{"compound": "US2Cl2", "space_group": "C2/m", "method": "r2SCAN+rVV10 shifted to the HSE06 gap", "long-wavelength index of refraction": 2.10, "ion-clamped dielectric constant": 4.39, "n(589 nm)": 2.19, "long-wavelength birefringence": 0.133, "refractive-index anisotropy at 589 nm": 0.180, "lowest photon energy with direct absorption coefficient α_dir ≥ 1 μm⁻¹ [eV]": 2.67}
{"compound": "Sn3Ge2Te6", "space_group": "R-3m", "method": "r2SCAN+rVV10", "closest Ge–Te contact distance [Å]": 2.82, "closest Sn–Te contact distance [Å]": 2.98}
{"compound": "AlCrO2Cl2", "space_group": "Pmm2", "method": "HSE06+D3", "remark": "without LO-TO splitting", "highest-frequency Γ mode without LO–TO splitting [cm-1]": 710}
{"compound": "Mn2Rh9Cu", "space_group": "P4/mmm", "system": "neutral Mn-on-Cu antisite defect (Mn_{Cu}), vs. pure elements, 48 atoms/cell", "method": "r²SCAN", "formation enthalpy [eV]": -1.01}
{"compound": "LiRu2B2", "space_group": "P4/mbm", "method": "r²SCAN", "unscreened Drude plasma energy [eV]": 3.67, "smallest principal value of unscreened ħω_p [eV]": 3.56, "solar absorptance α_s (opaque) [%]": 48, "VLT (10 nm film) [%]": 23, "hyperbolic bandwidth [eV]": 0.00, "average interband ε₂ between 800 and 2500 nm": 22}
{"compound": "HfPd4Zn2Sn", "space_group": "P4/mmm", "method": "r²SCAN", "density of states at the Fermi level [per eV per atom]": 0.46}
{"compound": "CuAu-ordered CuInS2", "space_group": "P-4m2", "method": "r²SCAN", "largest thickness-shear coupling k² [%]": 2.7, "maximum effective transverse piezoelectric coefficient e_31,f [C/m²]": 0.34, "max. energy harvesting FoM [GPa]": 1.0}
{"compound": "Sr2Ni4SnSi", "space_group": "P-3m1", "method": "r²SCAN", "DOS at E_F with SOC [per eV per atom]": 0.58}